Computed values

## lead actinium bromide PbAc2Br8 (C2/m)
r2SCAN+rVV10 results
exfoliation energy: 11.7 meV/Å²
exfoliation energy: 64 meV/atom
layer ionisation energy: 7.05 eV